First-principles data

We ran DFT-PBEsol on TaW2Mo5 (I4/mmm) and found that its mean atomic volume is 15.6 A^3/atom.
We ran DFT-r2SCAN on v_As-Zn_Ga in GaAs (remark: v_As can rearrange into a lower defect) and found that its E_b ((Zn_Ga–v_As)²⁺ from Zn_Ga⁻ + v_As³⁺, energy released on pairing) is 1.16 eV and its E_b ((Zn_Ga–v_As)⁰ from Zn_Ga⁻ + v_As⁺, energy released on pairing) is 0.70 eV.
We ran DFT-r2SCAN on ordered Al0.5In0.5Pt (Pmm2) and found that its E_form is -0.72 eV atom⁻¹.
We ran DFT-r2SCAN on Zr5NiSb3 (P63/mcm) and found that its single-crystal elastic constant C11 is 226 GPa, its single-crystal elastic constant C12 is 87.5 GPa, its single-crystal elastic constant C13 is 64.1 GPa, its single-crystal elastic constant C33 is 233 GPa and its single-crystal elastic constant C44 is 58.7 GPa.
We ran PBEsol+DMFT on Ti5C2N3 (Immm) and found that its largest local d moment surviving at long times in the paramagnet is 0.110 μB, its largest instantaneous d-electron local moment is 1.473 μB and its quasiparticle mass enhancement 1/Z is 1.141.
We ran SCAN on Sn5Ge2Si3 (Imm2) and found that its density of electronic states g(E) within roughly 0.2 eV on either side of the Fermi level is 0.090 states/eV per atom.
When ordered BaAl0.5Ga0.5SnH (P3m1) (periodic 1/1 multilayer) is calculated with DFT-HSE06, the mean atomic volume is 24.3 A^3/atom.
We ran DFT-r2SCAN on Zr2Ir3Si5 (Ibam) and found that its ε_2^inter(3 eV) is 17 and its ε_2^inter(5 eV) is 12.